Calculated properties

formula	space group	case	method	remark	result
Hf$_{4}$C$_{2}$BiSb	P$\bar{6}$m2	-	DFT (r2SCAN)	-	average volume per atom 17.7 Å³ per atom
Gd$_{6}$C$_{3}$Cl$_{5}$	C2/m	-	DFT (r2SCAN)	-	percentage of the positive CTE contribution offset by negative-Grüneisen modes at 300 K (r2SCAN) 0.00 %; orientationally averaged coefficient of linear thermal expansion α$_{L}$ at 300 K from fully quasiharmonic r²SCAN calculations 12.8 ppm/°C; Young's modulus × (r2SCAN average linear CTE at 300 K)² 11.7 J/(m³ K²)
Ca$_{2}$Co$_{2}$As$_{2}$N	C2/m	-	DFT (r2SCAN)	-	C$_{11}$ 165 GPa; C$_{12}$ 41.7 GPa; C$_{13}$ 34.0 GPa; C$_{22}$ 147 GPa; C$_{23}$ 54.2 GPa; C$_{33}$ 104 GPa
RbK2TlI4	P2/m, monoclinic	-	r2SCAN+rVV10	-	energy above the ground-state hull 9 meV atom⁻¹; cohesion energy 2.80 eV atom⁻¹; calculated density 4.12 g/cm³; energy of formation including the spin-orbit interaction -1.413 eV atom⁻¹
MnO(PO$_{4}$)	C2/c	-	r2SCAN+U	-	electron band mass 3.50 m₀
Ru$_{2}$ZnSi$_{2}$	P4/mbm	-	DFT (r2SCAN)	-	interband contribution to ε$_{2}$ at 0.5 eV 35; interband contribution to ε$_{2}$ at 0.75 eV 21; interband contribution to ε$_{2}$ at 1 eV 12; interband contribution to ε$_{2}$ at 1.25 eV 19; interband contribution to ε$_{2}$ at 1.5 eV 17; interband contribution to ε$_{2}$ at 2 eV 9.8
Na$_{6}$ICl$_{5}$	C2/m	-	r2SCAN+rVV10	-	electron band mass 0.39 m₀
germanium	-	-	hybrid DFT (HSE06)	-	calculated bandgap energy 0.83 eV
HfAu$_{2}$	I4/mmm	-	DFT (r2SCAN)	-	square root of the c-axis mean-square displacement (MSD) of Hf at 298 K 0.064 Å; 298 K rms displacement ⟨u_⊥c²⟩^(1/2) of hafnium atoms 0.093 Å; square root of the c-axis mean-square displacement (MSD) of Au at 298 K 0.070 Å; 298 K rms displacement ⟨u_⊥c²⟩^(1/2) of gold atoms 0.103 Å
BiHgOS	C2	-	r2SCAN shifted to the HSE06 gap	-	calculated optical absorption onset relative to E$_{g}$ 0.05 eV; direct absorption onset at α = 10 μm⁻¹ 3.06 eV; α$_{direct}$ at λ = 589 nm 0.00 per μm; ideal solar cell efficiency η (thickness L = 0.5 μm, direct absorption) 11.5 %
Na$_{2}$CoSe$_{2}$	Ibam	at 300 K	DFT (r2SCAN)	-	κ$_{L}$ along a in a single 100 nm grain 1.1 W/(m·K); κ$_{L}$ along b in a single 100 nm grain 0.68 W/(m·K); lattice thermal conductivity along the c axis within a single 100 nm grain 1.2 W/(m·K)
As2Se3	P-1	Br on Se's site, site 2i at 0.32 0.78 0.89	hybrid DFT (HSE06)	-	trap level E$_{t}$ − E$_{v}$ (+1/0) 0.87 eV; trap depth E$_{c}$ − E$_{t}$ (+1/0) 1.03 eV; trap level E$_{t}$ − E$_{v}$ (0/-1) 1.23 eV; trap depth E$_{c}$ − E$_{t}$ (0/-1) 0.67 eV
Na2Pb(SeO4)2	R-3m	-	r2SCAN + spin-orbit coupling	-	VB spin splitting 0.00 meV; valence-band spin-splitting coefficient α 0.00 eV Å; spin splitting Δ$_{CB}$ 0.00 meV; k-linear conduction-band spin-splitting coefficient 0.00 eV Å
LaCdAl	C2/m	-	DFT (r2SCAN)	-	bulk modulus B$_{0}$ 58 GPa
Nb$_{4}$AuZnC$_{2}$	P$\bar{6}$m2	neutral niobium-on-gold antisite defect, 32-atom cell, from the pure elements	BLYP	doubtful: it includes the strain energy of another functional's geometry	energy of formation 0.51 eV
Fm-3m Al(100) on P42/nmc HgI2(001), fit 2	-	-	r2SCAN+rVV10 with HSE06 band edges	this method failed a lab check: a barrier's change between two metals on one substrate	barrier height Φ$_{Bn}$ 0.169 eV; barrier height Φ$_{Bp}$ 1.60 eV
Al$_{2}$CrO$_{5}$	C2/c	-	r2SCAN+U	-	C$_{46}$ 18.0 GPa
Bi4Sb2Se3	P-3m1	-	DFT (LDA)	-	harmonic average of the effective mass of holes over crystal directions 0.153 m₀; Voigt–Reuss–Hill shear modulus 33.28 GPa; Hill-averaged Young's modulus 82.40 GPa; elastic stiffness c11 104.8 GPa; elastic stiffness c12 27.78 GPa
Mg$_{2}$Ni$_{3}$Rh	R$\bar{3}$m	-	DFT (r2SCAN)	-	modulus of hydrostatic compression 142 GPa
NaDyCu$_{2}$F$_{8}$	I422	-	DFT (r2SCAN)	4f levels left out	energy above the ground-state hull 0.0 meV atom⁻¹; calculated density 5.26 g/cm³; net magnetisation without the 4f contribution 0.00 μB per formula unit
Hg$_{2}$GeSiP$_{4}$	I$\bar{4}$	at 600 K	DFT (r2SCAN)	-	cubic anharmonic force as a percentage of the harmonic force at classical thermal displacements 25; percent 4-phonon contribution to τ⁻¹ of heat-carrying phonons 33; coherences' conductivity κ$_{C}$ as a percentage of total lattice thermal conductivity 9
VTeSe4	C2/m	-	r2SCAN + spin-orbit coupling	-	orbital magnetic moment of vanadium with spins along the b axis -0.035 Bohr magnetons
KGdFeO$_{3}$	Cmcm	-	r2SCAN+U shifted to the HSE06 gap	-	calculated optical absorption onset relative to E$_{g}$ 0.85 eV; direct absorption onset at α = 10 μm⁻¹ 4.52 eV; α$_{direct}$ at λ = 589 nm 0.00 per μm; ideal solar cell efficiency η (thickness L = 0.5 μm, direct absorption) 3.2 %
CuInZrTe2S	Cmcm	-	DFT (r2SCAN)	-	magnitude of e²qQ/h at the In site 92.5 MHz; highest nuclear quadrupole resonance frequency of indium 15.3 MHz; V$_{zz}$(Zr) -2.78 ×10²¹ V/m²; Zr quadrupolar asymmetry parameter η$_{Q}$ 0.35; magnitude of e²qQ/h at the Zr site 11.8 MHz; highest nuclear quadrupole resonance frequency of zirconium 3.47 MHz